Calculated properties

Within r2SCAN+rVV10 shifted to the HSE06 gap, C4H6O6 [P-1] is found to have a refractive index extrapolated to infinite wavelength of 1.61, an electronic contribution to the dielectric constant of 2.60, a RI at 589 nm of 1.63, a birefringence Δn at long wavelengths of 0.121, a Δn(589 nm) of 0.125 and an Abbe number of 64.